- Ru2Si on Si(110), with segregated Te: r2SCAN with HSE06 band edges (remark: this method failed its lab check) electron barrier 0.28 eV, hole barrier 0.84 eV
- Rh$_2$P(100) on LaN(100): r2SCAN+rVV10 with HSE06 band edges (remark: this method failed a lab check: a barrier's change between two metals on one substrate) electron barrier -0.60 eV, hole barrier 1.24 eV
- TiAl3 on 6H-SiC(000-1): r2SCAN with HSE06 band edges (remark: this method failed its lab check) electron barrier 2.12 eV, hole barrier 0.79 eV
- fcc Co(111) on PbF$_2$(111): r2SCAN+rVV10 with HSE06 band edges (remark: this method failed a lab check: a barrier's change between two metals on one substrate) electron barrier 2.09 eV, hole barrier 3.34 eV
- C$_{49}$-TiSi$_2$/Si(110) contact, with Se segregated at the interface: r2SCAN with HSE06 band edges (remark: this method failed its lab check) electron barrier 0.36 eV, hole barrier 0.76 eV
- Gd$_2$BiO$_2$(001) on Sr$_2$ZnN$_2$(001): r2SCAN+rVV10 with HSE06 band edges (remark: this method failed a lab check: a barrier's change between two metals on one substrate; 4f levels left out) electron barrier 0.441 eV, hole barrier 1.18 eV
- Co$_2$MnSi(110) on BaO(100): r2SCAN+rVV10 with HSE06 band edges (remark: this method failed a lab check: a barrier's change between two metals on one substrate) electron barrier 1.09 eV, hole barrier 2.14 eV
- P6/mmm ScB2(0001) on P6322 SrTa4O11(10-12): r2SCAN+rVV10 with HSE06 band edges (remark: this method failed a lab check: a barrier's change between two metals on one substrate) electron barrier 0.39 eV, hole barrier 4.52 eV